Simulation summary

tetragonal BiCaPd6 (space group P4/mmm, #123) was studied in r2SCAN (remark: metallic, and in good metals electrons carry most of the heat), where its B/G equals 2.87, its longitudinal speed of sound equals 4.13 km/s, its S-wave velocity VS equals 2.02 km/s, its average sound velocity equals 2.26 km/s, its ΘD equals 262 K and its κ_min equals 0.68 W m⁻¹ K⁻¹.
monoclinic Ba2PdPt (space group P21/m, #11) was studied in PET-OMat-S (machine-learned potential), where its VRH shear modulus G equals 14.99 GPa, its E_VRH equals 39.41 GPa, its polycrystalline Poisson's ratio ν (Hill average) equals 0.315, its polycrystalline P-wave velocity equals 2.686 km/s, its aggregate shear-wave velocity VS equals 1.397 km/s and its θD from elastic constants equals 147.9 K.
Within r2SCAN+U and HSE06, cubic Mo2O4Zn (space group Fd-3m, #227) is found to have an electronic dielectric constant of 5.52, an ionic permittivity of 4.71, a RI of 2.35, a birefringence of 0.000, a normal-incidence reflectivity from ε∞ of 0.162 and a high-frequency polarizability α∞ of 12.1 Å³ per formula unit.
Within r2SCAN, orthorhombic Ag3F8Pd (space group C222, #21) is found to have a mean atomic volume of 17.2 Å3/atom.
orthorhombic AgAs2CsSi (space group Cmme, #67) was studied in r2SCAN+rVV10, where its ΔE_hull equals 8 meV per atom, its energy of cohesion equals 3.33 eV per atom and its ρ equals 4.87 g/cm3.
tetragonal ordered Hg0.5Zn0.5Se (space group I-42d, #122) (at 4.5 GPa) was studied in MACE-MPA-0 (machine-learned potential) (remark: without LO-TO splitting), where its highest optical phonon frequency at Γ equals 230 1/cm.
Within r2SCAN, tetragonal AgAl5Fe4 (space group P4/mmm, #123) is found to have a formation energy from the elements of -0.17 eV per atom.
Within r2SCAN+rVV10 with HSE06 band edges, the NbSe2/ML PbI2 junction (remark: this method failed a lab check: a barrier's change between two contacts, against spectra) is found to have a Schottky barrier Φp of 1.102 eV.
Within r2SCAN with HSE06 band edges, V_Ge in orthorhombic strontium orthogermanate (Sr2GeO4) (space group Fddd, #70) (remark: further charges may be stable) is found to have a no. of unpaired electrons for defect charge +3 of 1, a no. of unpaired electrons for defect charge +2 of 0.00, a no. of unpaired electrons for defect charge +1 of 1, a no. of unpaired electrons for defect charge 0 of 0.00, a no. of unpaired electrons for defect charge -2 of 0.00 and a no. of unpaired electrons for defect charge -3 of 1.
Within r2SCAN+rVV10, MgCr2Te4 (space group Fd-3m) is found to have a F_vib(50 K) of 28 meV per atom, a F_vib(100 K) of 23 meV per atom, a F_vib(200 K) of 2 meV per atom, a F_vib(298 K) of -31 meV per atom, a F_vib(600 K) of -174 meV per atom and a F_vib(1000 K) of -423 meV per atom.
In the lab, unstrained Mg2SiO4 (olivine) shows a refractive index of 1.651 (at 589 nm, mean index). Mg2SiO4 (space group P-3m1) (+2.4% uniaxial strain along [1-100]) was studied in r2SCAN+D3(BJ), where its lowest Γ-point phonon frequency excluding acoustic modes (imaginary reported as negative) equals 154.1 1/cm, its average electronic part of the relative permittivity equals 2.708 and its long-wavelength refractive index n∞ averaged over polarisation directions equals 1.645.
cubic Fe4HfZn (space group F-43m, #216) was studied in r2SCAN, where its abs. cross section per particle volume (small sphere in water, 400–700 nm) equals 16 μm²/μm³ and its abs. cross section per particle volume (small sphere in water, 700–1350 nm) equals 4.4 μm²/μm³.
orthorhombic AgTi (space group Pmma, #51) was studied in LAK, where its density of states within about 0.2 eV of the Fermi energy equals 0.709 states/eV per atom, its average Fermi velocity equals 3.986 10⁵ m/s, its degree of spin polarisation around EF equals -3.08 % and its maximum atom-resolved spin moment equals 1.001 Bohr magnetons.
Within r2SCAN+rVV10, orthorhombic AsBaRb (space group Pnma, #62) is found to have a Ba–As nearest-neighbor distance of 3.25 angstrom and a Rb–As nearest-neighbor distance of 3.55 angstrom.
The (001) surface of PbTi2O6 (space group C2/m) (ending in O over Ti, from the bulk band edges) was studied in r2SCAN, where its surface IP equals 7.49 eV.
tetragonal cerium(IV) germanate (CeGeO4) (space group I41/a, #88) was studied in HSE06, where its calculated band-gap energy equals 3.39 eV.
Within PET-MAD-S 1.6 (machine-learned potential), Ba2MgSb2 (space group Cmc21) is found to have a lowest Γ-point phonon frequency excluding acoustic modes (imaginary reported as negative) of 50.80 1/cm, an average lattice thermal conductivity at room temperature of 1.371 W m⁻¹ K⁻¹ and a mean κ_lat of the monoisotopic crystal at room temperature of 1.380 W m⁻¹ K⁻¹.
tetragonal BaCaGe (space group P4/nmm, #129) (at 600 K) was studied in r2SCAN, where its phonon frequency at which cumulative κ_lat reaches 50% of the total equals 56 1/cm and its phonon frequency at which cumulative κ_lat reaches 90% of the total equals 180 1/cm.
Within r2SCAN+rVV10 with HSE06 band edges, the SrN2O6(100) (Pa-3)/Si(100) (Fd-3m) heterojunction is found to have an Ev(SrN2O6) - Ev(Si) of -4.68 eV and an Ec(SrN2O6) - Ec(Si) of -0.01 eV.
Within r2SCAN+U, CaNiF5 (space group C2/c) is found to have a Ni–F nearest-neighbor distance of 1.78 angstrom and a Ca–F nearest-neighbor distance of 2.22 angstrom.
Within r2SCAN+rVV10, orthorhombic AuBiSn2 (space group Cmcm, #63) is found to have a shear elastic modulus of 10.6 GPa, a modulus of elasticity of 30.0 GPa, a Poisson's ratio of 0.41, a ρ of 9.70 g/cm3, a bulk modulus of elasticity of 55.8 GPa and an AU of 14.
the (2 1 3) tetragonal Cl6KV surface (space group I-4, #82) was studied in r2SCAN+rVV10, where its E_surf equals 0.15 J m-2.
orthorhombic BrH2RbS (space group Pmma, #51) was studied in r2SCAN+rVV10, where its H–S nearest-neighbor distance equals 1.36 angstrom, its H–Br nearest-neighbor distance equals 2.50 angstrom and its Rb–Br nearest-neighbor distance equals 3.41 angstrom.
Within r2SCAN, the (1 1 1) cubic Ag4Au9 surface (space group Fm-3m, #225) is found to have an E_surf of 0.87 J m-2.